Mo2FePt in P4/mmm, no. 123
functional: r2SCAN
density of states at the Fermi level: 0.70 per eV per atom

HgC3NH4Cl2 in P-1, no. 2
functional: r²SCAN+rVV10
K/G: 2.26
longitudinal wave velocity: 2.51 km s⁻¹
transverse speed of sound: 1.32 km s⁻¹
average sound velocity: 1.48 km s⁻¹
Debye temperature θD: 185 K
minimum lattice thermal conductivity: 0.50 W m-1 K-1

NbNi5Zn4 in P4/mmm, no. 123
functional: r2SCAN
K0: 177 GPa

FeBO3 in Pnma, no. 62
functional: r²SCAN+U
mean atoms-in-molecules (AIM) charge on Fe: 2.00 e
mean atoms-in-molecules (AIM) charge on B: 2.42 e
mean atoms-in-molecules (AIM) charge on O: -1.48 e